DFT results

Q: What does PBE give for Ga$_{4}$SbAs$_{3}$ (P$\bar{4}$3m, #215)?
A: The volume of the conventional unit cell is 203.8 Å³ and the number of atoms in the cell is 8.

Task: estimate the PET-OMAD-S (machine-learned potential) result for Zn$_{2}$SeS (P$\bar{4}$m2, #115).
Answer: volume of the conventional unit cell 82.96 Å³ and number of formula units Z 1

Q: What does r2SCAN give for Mg$_{6}$Pt$_{5}$ (Cmmm, #65)?
A: The volume of the conventional unit cell (Z = 2) is 367.6 Å³ and the volume per atom is 16.71 Å³.

Task: estimate the BLYP result for Rb2SeBr4 (I4/mmm).
Answer: volume of the conventional unit cell (14 atoms) 619.7 Å³

Task: estimate the PBE+D3(BJ) result for CuCl$_{2}$ (P$\bar{3}$m1, #164).
Answer: volume of the conventional unit cell (Z = 1) 59.09 Å³

Q: What does AM05 give for MgZrCd (P4/nmm, #129)?
A: The volume of the conventional unit cell is 125.9 Å³ and the number of atoms in the cell is 6.

Task: estimate the r2SCAN result for RhSn4 (Im-3m).
Answer: volume of the conventional unit cell (10 atoms) 251.9 Å³

Q: What does SevenNet-l3i5 (machine-learned potential) give for chalcopyrite MgSiN$_{2}$?
A: The volume of the conventional unit cell is 172.9 Å³ and the number of formula units Z is 4.

Q: What does TM give for rock-salt TiC?
A: The volume of the conventional unit cell (Z = 4) is 80.79 Å³.

Task: estimate the r²SCAN+D3(BJ)-ATM result for CClF$_{3}$ (Cmc2$_{1}$, #36).
Answer: volume of the conventional unit cell 322.2 Å³ and number of formula units Z 4

Task: estimate the PET-OMat-S (machine-learned potential) result for Ni$_{4}$ZnAl$_{3}$ (P4/mmm, #123).
Answer: volume of the conventional unit cell 96.12 Å³ and number of atoms in the cell 8

Task: estimate the HSE06 result for MoAu3 (R-3m).
Answer: volume of the conventional unit cell (hexagonal axes) 202.0 Å³, number of formula units Z 3 and volume per atom 16.83 Å³